* BaZnSi (P-6m2): r²SCAN total spin moment per formula unit 0.00 μB
* NiCe4Sb4 (P-43m): r²SCAN (remark: the magnetic order is undecided) total spin moment per formula unit 3.9 μB
* PdCdF6 (R-3): r²SCAN+rVV10 total spin moment per formula unit 0.00 μB
* TaCd2N3 (Cmc21): r²SCAN total spin moment per formula unit 0.00 μB